* Li3Fe3PdO8 (R-3m): PBEsol unit cell volume (hexagonal axes, Z = 3) 440.7 Å³
* Ag3TaS4 (P-43m): r2SCAN unit cell volume 225.1 Å³, number of atoms in the cell 8
* CuVF7 (Cmcm): r2SCAN+U unit cell volume (36 atoms) 499.0 Å³, volume per atom 13.86 Å³
* CoRhO3 (Pna2_1): r2SCAN unit cell volume (Z = 4) 183.0 Å³
* DyMoO4Cl (C2/m): r2SCAN unit cell volume (Z = 4) 481.9 Å³
* Ca3Mg8Rh4 (Fm-3m): r2SCAN unit cell volume (Z = 8) 2381 Å³
* Cd2FeGeO4 (P1): r2SCAN+U unit cell volume (Z = 1) 109.8 Å³
* Ga5SbP4As2 (Cm): PET-OMat-S (machine-learned potential) unit cell volume (24 atoms) 554.6 Å³
* Cs2CaClI3 (Immm): HSE06 unit cell volume (Z = 2) 661.4 Å³
* SiGe (Cm): SCAN unit cell volume 255.9 Å³, number of formula units Z 6, volume per atom 21.32 Å³
* TiIrP (P-62m): r2SCAN unit cell volume 125.3 Å³, number of atoms in the cell 9
* LiAg (Fd-3m): LDA unit cell volume 488.1 Å³, number of atoms in the cell 32
* Li5PS (P4/mmm): HSE06 unit cell volume (7 atoms) 97.56 Å³
* NaAgSc2Te3Se (P4/mmm): r2SCAN unit cell volume 203.1 Å³, number of atoms in the cell 8, volume per atom 25.39 Å³
* niobium monophosphide (NbP) (F-43m): PBE unit cell volume 173.6 Å³, number of atoms in the cell 8
* SrCaPb4O10 (P1): PBEsol unit cell volume 242.1 Å³, number of formula units Z 1